SrCa₂PdN (space group #123) / DFT-r2SCAN / volume of the unit cell (5 atoms) 117.7 Å³ / volume per atom 23.54 Å³
P2Te2O7 (space group C2/m) / DFT-HSE06 / unit-cell volume (22 atoms) 365.2 Å³
SnS (space group Pm-3m) / DFT-PBEsol / unit-cell volume (Z = 1) 42.08 Å³
SrNd₃Ni₂O₈ (space group #38) / PBE+U / unit-cell volume (28 atoms) 364.0 Å³
ordered Sr₃Sn₀.₅Ge₀.₅O (space group #44) / DFT (LDA) / unit cell volume (20 atoms) 495.4 Å³ / volume per atom 24.77 Å³
chalcopyrite ZnSiAs₂ (space group #122) / DFT-HSE06 / unit cell volume 346.6 Å³ / number of atoms in the cell 16
ZnHgSSe (space group R3m) / Stillinger-Weber (force field) / cell volume (hexagonal axes, 12 atoms) 288.1 Å³ / volume per atom 24.01 Å³
SnSeTe (space group #156) / optB88-vdW / cell volume V 88.85 Å³ / number of formula units Z 1 / volume per atom 29.62 Å³
TbSCl (space group #129) / SevenNet-0 (machine-learned potential) / cell volume 126.6 Å³ / number of formula units Z 2 / volume per atom 21.10 Å³
CaCu₂O₃ (space group #59) / r²SCAN+rVV10 / cell volume (12 atoms) 142.6 Å³
Pa₃Ir (space group #63) / DFT-r2SCAN / unit cell volume 372.8 Å³ / number of formula units Z 4 / volume per atom 23.30 Å³
AgZn2BO4 (space group Pmn21) / r²SCAN+rVV10 / volume of the unit cell 166.2 Å³ / number of atoms in the cell 16
ordered In₀.₂Sc₀.₂Ga₀.₂Al₀.₄N (space group #8) / PET-MAD-S 1.6 (machine-learned potential) / unit cell volume 246.1 Å³ / number of atoms in the cell 20
Mn₂Co₅Ga₃ (space group #166) / DFT-r2SCAN / volume of the conventional unit cell (hexagonal axes, Z = 6) 696.6 Å³ / volume per atom 11.61 Å³
GdAlO3 (space group Ia-3) / DFT-r2SCAN / volume of the conventional unit cell (160 atoms) 1925 Å³ / volume per atom 12.03 Å³
ordered Cs₂AuP₀.₅As₀.₅ (space group #38) / DFT-r2SCAN / volume of the conventional unit cell (16 atoms) 577.6 Å³
LuAgO₂ (space group #194) / WC / unit-cell volume (Z = 2) 123.3 Å³ / volume per atom 15.41 Å³
FeCoGa₂ (space group #26) / DFT-PBE / volume of the unit cell (8 atoms) 104.0 Å³
K₂Ba₂Fe₃Ru₅As₄P₄ (space group #1) / DFT-r2SCAN / cell volume (20 atoms) 414.4 Å³
chalcopyrite CuGaTe₂ (space group #122) / revTPSS / unit cell volume (16 atoms) 434.4 Å³
Ge₂Nb₂O₇ (space group #4) / DFT-r2SCAN / volume of the conventional unit cell 602.8 Å³ / number of atoms in the cell 44
BaAu₄ZnIn (space group #119) / HISS / unit cell volume 297.5 Å³ / number of atoms in the cell 14
SrNa (space group Pm-3m) / DFT-r2SCAN / unit cell volume (2 atoms) 93.64 Å³ / volume per atom 46.82 Å³
Si7Ge9 (space group P3m1) / PET-OMat-S (machine-learned potential) / unit cell volume (16 atoms) 354.8 Å³ / volume per atom 22.18 Å³
Na₂OsTaO₆ (space group #12) / DFT-r2SCAN / unit cell volume 229.2 Å³ / number of atoms in the cell 20
ZrPd₂Au (space group #139) / r²SCAN-L / conventional cell volume (Z = 2) 136.2 Å³ / volume per atom 17.03 Å³
CdI2-type NiO₂ / BEEF-vdW / cell volume (Z = 1) 32.70 Å³
Mg₃ZnSe₄ (space group #8) / DFT-PBEsol / unit-cell volume 402.8 Å³ / number of formula units Z 2 / volume per atom 25.18 Å³
ScGa₃O₆ (space group #146) / DFT-r2SCAN / unit-cell volume (hexagonal axes, Z = 3) 304.2 Å³
Zr₆AlO (space group #148) / DFT-r2SCAN / volume of the unit cell (hexagonal axes) 475.4 Å³ / number of formula units Z 3 / volume per atom 19.81 Å³
ordered ScCoSn₀.₅Si₀.₅ (space group #42) / PET-OMat-S (machine-learned potential) / volume of the unit cell (24 atoms) 392.6 Å³
Sc₂MoAlGa₂ (space group #12) / DFT-r2SCAN / unit cell volume (12 atoms) 211.5 Å³ / volume per atom 17.63 Å³